{"compound": "orthorhombic SrAg", "space_group": "Cmcm", "system": "spin-orbit: if heavy", "method": "r²SCAN", "α²F-weighted log-average phonon energy from r2SCAN, including any correction for SOC [meV]": 8.7, "λ⟨ω²⟩ [meV²]": 23.3}